Computed values

[G0W0+BSE] C7H3ClN2O2 (space group P-1), at 1.5 GPa: binding energy of the lowest direct exciton = 2.903 eV, energy of the lowest bright exciton = 4.388 eV, refractive index at 589 nm with excitons = 1.799